Within r2SCAN+rVV10, CrGeOS (space group Amm2) is found to have a volume of the unit cell of 128.8 Å³, a number of atoms in the cell of 8 and a volume per atom of 16.10 Å³.

Within PET-OMat-S (machine-learned potential), LaRuCoSi2 (space group I-4m2) is found to have a volume of the unit cell (Z = 2) of 170.7 Å³ and a volume per atom of 17.07 Å³.

CaZn (space group Pnma) was studied in MACE-MPA-0 (machine-learned potential), where its volume of the unit cell equals 211.8 Å³ and its number of formula units Z equals 4.

ZrCu₄Ag (space group F4̄3m) was studied in DFT-r2SCAN, where its volume of the unit cell (24 atoms) equals 332.9 Å³.